| Compound | Space group | System | Theory | Remark | Result |
|---|---|---|---|---|---|
| Mn4SnO8 | C2/m, monoclinic | - | r²SCAN+U | - | spacing between the uppermost valence band and the next one of like spin 0.26 eV |
| rhombohedral CaCN2(01-12) covered by cubic BP(110) | - | - | r²SCAN+rVV10 | - | work of separation 0.53 J/m2; minimum distance across the interface d_min 1.60 angstrom; dipole-induced potential shift at the interface 3.32 eV |
| RhIr3 | Cmmm | - | DFT (r2SCAN) | - | density of states at the Fermi level with spin-orbit coupling 0.98 per eV per atom; cohesive energy with SOC 6.13 eV/atom |
| AgCrTiS4 | Cm, monoclinic | - | DFT (r2SCAN) | - | V/N 19 Å³/atom |
| alpha-iron tetraphosphide | - | - | r²SCAN + SOC | The undoped crystal's own electrons and holes change the coefficient by 10 μV/K or more up to 10¹⁸ per cm³ at 900 K, and the second set's often at heavier doping and lower temperature too. Those values hang on the gap, and on giving electrons and holes the same relaxation time. r2SCAN usually makes a gap too narrow | undoped electrical conductivity over relaxation time at 600 K 6e-05 ×10¹⁸ per Ω m s |
| Ga3AlBSb5 | Imm2 | - | PET-MAD-S 1.6 (machine-learned potential) | - | minimum optical phonon frequency ω_min at the Γ point (imaginary modes negative) 50.79 cm-1; average κ_L at 300 K 21.65 W/(m·K); directionally averaged lattice thermal conductivity at 300 K without isotope scattering 22.24 W/(m·K) |
| Te0.42As0.31Ge0.27 glass | - | - | r²SCAN+rVV10 | a learned potential made the glass | material density 5.23 g/cm³ |
| Cu2(PO4)F | C2/c, monoclinic | - | DFT (r2SCAN) | - | electron effective mass along b 12 m_0; electron effective mass along a direction 7° from [100] 46 m_0 |
| GdPdSb(10-10) surface | P6_3mc, hexagonal | 15.8 Å slab | DFT-PBEsol | - | surface energy γ 1.4 J/m2 |
| AgCuIn2Te4 | I-4, tetragonal | p-type conduction | HSE06 + SOC | - | absolute Seebeck coefficient S(T = 300 K) at doping level N = 1e+18 cm⁻³ 440 μV K⁻¹; absolute Seebeck coefficient S(T = 300 K) at doping level N = 1e+19 cm⁻³ 248 μV K⁻¹; absolute Seebeck coefficient S(T = 300 K) at doping level N = 1e+20 cm⁻³ 92 μV K⁻¹; absolute Seebeck coefficient S(T = 300 K) at doping level N = 1e+21 cm⁻³ 30 μV K⁻¹ |
| CePtCd | P-62m | - | DFT (r2SCAN) | - | average Bader volume of Ce 21.2 Å^3; average Bader volume of Pt 27.1 Å^3; average Bader volume of Cd 21.0 Å^3 |
| Rh11VO18 | Pc | - | r²SCAN+U | - | E_f -1.1 eV/atom |
| KAmBr3 | Cmcm, orthorhombic | - | r²SCAN+rVV10 | - | electron effective mass along a 0.27 m_0; electron effective mass along b 0.97 m_0; conduction-band effective mass along c 1.6 m_0 |
| ZnCrF5 | C2/c, monoclinic | - | r²SCAN+U | - | pressure coefficient of the band gap dE_g/dP 15.9 meV/GPa; computed hydrostatic deformation potential of the gap (dE_g/dlnV) -1.22 eV; computed rate of change of the minimum vertical gap with the natural logarithm of volume -1.22 eV; fractional change in magnetic moment per fractional change in volume 0.03; B 76.8 GPa |
| gadolinium tritelluride | Cmcm, orthorhombic | - | r²SCAN+rVV10 | - | average Gd Bader charge 1.70 e; average Te Bader charge -0.57 e |
| YCuAu | Cmcm, orthorhombic | - | DFT (r2SCAN) | - | reflectivity for light of wavelength 450 nm 47 %; reflectivity for light of wavelength 550 nm 44 %; reflectivity for light of wavelength 633 nm 46 %; reflectivity for light of wavelength 650 nm 48 % |
| ZrRhPdPt | Pmmm, orthorhombic | - | DFT (r2SCAN) | - | interband imaginary permittivity ε″ at 0.5 eV 20; interband imaginary permittivity ε″ at 0.75 eV 24; interband imaginary permittivity ε″ at 1 eV 22; interband imaginary permittivity ε″ at 1.25 eV 18; interband imaginary permittivity ε″ at 1.5 eV 16; interband imaginary permittivity ε″ at 2 eV 31 |
| Ba7ThTa15MoO48 | P3 | - | DFT (r2SCAN) | the magnetic order is undecided | net magnetization 0.0 Bohr magnetons per atom |
| YZn10Al2 | Fmmm, orthorhombic | - | DFT (r2SCAN) | - | reflectivity for light of wavelength 450 nm 73 %; reflectivity for light of wavelength 550 nm 72 %; reflectivity for light of wavelength 633 nm 70 %; reflectivity for light of wavelength 650 nm 69 % |
| Y5Co5Ga | Cmcm, orthorhombic | - | DFT (r2SCAN) | metallic, and in good metals electrons carry most of the heat | bulk/shear modulus ratio 2.72; longitudinal sound velocity 4.33 km/s; v_t 2.15 km/s; average elastic wave velocity v_m 2.42 km/s; Debye temperature θ_D 266 K; κ_L,min 0.66 W/(m·K) |
| PdTeSe2 | P2/c, monoclinic | - | DFT (r2SCAN) | - | reflectivity for light of wavelength 450 nm 60 %; reflectivity for light of wavelength 550 nm 65 %; reflectivity for light of wavelength 633 nm 64 %; reflectivity for light of wavelength 650 nm 64 % |
| Na3Ti8O16 | Pm, monoclinic | - | Meep, on r²SCAN | - | wire-grid polarizer extinction ratio at 248 nm 32.1 dB; TM transmittance of the wire-grid polarizer at 248 nm 45 % |
| FePd4Au3 | P4/mmm, tetragonal | - | DFT (r2SCAN) | - | 3d orbital population per Fe atom (occupied states) 6.3; occupied Fe 3d band center relative to the Fermi level -3.98 eV; 4d orbital population per Pd atom (occupied states) 9.4; occupied Pd 4d band center relative to the Fermi level -2.44 eV; 5d orbital population per Au atom (occupied states) 9.7; occupied Au 5d band center relative to the Fermi level -4.17 eV |
| Al5C3N | P63/mmc | - | DFT (r2SCAN) | - | gravimetric heat capacity at constant volume (298 K) 0.787 J/g·K |
| cubic BaF2(111) covered by trigonal Cs2PtC2(10-10) | - | - | r²SCAN+rVV10 | - | work of separation 0.186 J/m2; minimum distance across the interface d_min 2.96 angstrom; dipole-induced potential shift at the interface -0.424 eV |
| B3H glass (ρ = 1.286 g/cm³) | - | - | r²SCAN+rVV10 | a learned potential made the glass | specific heat capacity in the harmonic approximation at 100 K 0.223 J/g·K; specific heat capacity in the harmonic approximation at 150 K 0.463 J/g·K; specific heat capacity in the harmonic approximation at 200 K 0.751 J/g·K; specific heat capacity in the harmonic approximation at 250 K 1.04 J/g·K; specific heat capacity in the harmonic approximation at 300 K 1.31 J/g·K; specific heat capacity in the harmonic approximation at 400 K 1.72 J/g·K |
| Cr(SH)S | Pnma, orthorhombic | - | r²SCAN shifted to the HSE06 gap | - | refractive index along the a axis at 589 nm 3.37; n_b(589 nm) 3.40; refractive index n in the crystallographic c direction at λ = 589 nm 3.29 |
| praseodymium titanate | P2_1, monoclinic | - | DFT (r2SCAN) | - | D_calc 5.87 g/cm³; energy relative to competing phases -33 meV/atom |
| TlLaTe4 | P4/nbm, tetragonal | - | r²SCAN+rVV10 | - | bulk modulus B 34 GPa |
| InPuCl5 | C2/c, monoclinic | - | r²SCAN+rVV10 | - | size of the spin moment per plutonium atom with spin-orbit interaction included 3.68 μB; net spin magnetic moment including spin–orbit interaction 3.85 μB per formula unit |
| ordered Mg0.5Cd0.5Te | P3m1, trigonal | substitutional Li on the Cd site (LiCd) | r²SCAN+rVV10 with HSE06 band edges | further charges may be stable | E(0/-1) - E_VBM 0.23 eV; E_CBM - E(0/-1) 1.99 eV |
| Fe4Te3Se | P1 | - | r²SCAN+rVV10 | - | E above hull 0.0 meV/atom; E_coh 3.91 eV/atom; D_calc 5.94 g/cm³; formation energy per atom including spin-orbit coupling -0.170 eV/atom |